First-principles data

Task: estimate the GW (G0W0@PBE) result for TiNiSi (F$\bar{4}$3m) (+1.2% uniaxial strain along [001]).
Answer: calculated minimum direct band gap 2.062 eV